Simulation summary

CaC4 in #63
functional: r2SCAN
unit cell volume: 237.2 Å³
number of formula units Z: 4
volume per atom: 11.86 Å³

CsNa2AsS4 in I-42m
functional: r²SCAN+rVV10
unit cell volume: 443.5 Å³
number of formula units Z: 2

GaAlO3 in #161
functional: r2SCAN
unit cell volume (hexagonal axes): 271.2 Å³
number of formula units Z: 6

Rb3AuPb4 in Pmmn
functional: r2SCAN
unit cell volume: 664.5 Å³
number of atoms in the cell: 16

Pt2Ni2GeSi3 in #6
functional: PET-OMat-S (machine-learned potential)
unit cell volume: 113.4 Å³
number of formula units Z: 1
volume per atom: 14.18 Å³

LiGaF4 in #166
functional: PBE
unit cell volume (hexagonal axes): 189.8 Å³
number of atoms in the cell: 18

LaPN2 in #15
functional: HSE06
unit cell volume: 279.0 Å³
number of atoms in the cell: 16

Ta2VNi6Zn3 in Cmmm
functional: PET-OMat-S (machine-learned potential)
unit cell volume (Z = 2): 307.1 Å³
volume per atom: 12.80 Å³

BaCaSn in #62
functional: r²SCAN+rVV10
unit cell volume: 451.2 Å³
number of formula units Z: 4
volume per atom: 37.60 Å³

Co2AgCuAl6 in P3m1
functional: PET-MAD-S 1.6 (machine-learned potential)
unit cell volume (10 atoms): 146.3 Å³

Ba2Ca2MnCoN4 in #8
functional: PBEsol
unit cell volume (Z = 2): 373.5 Å³

TiNbSi4 in #38
functional: PBE
unit cell volume: 176.1 Å³
number of formula units Z: 2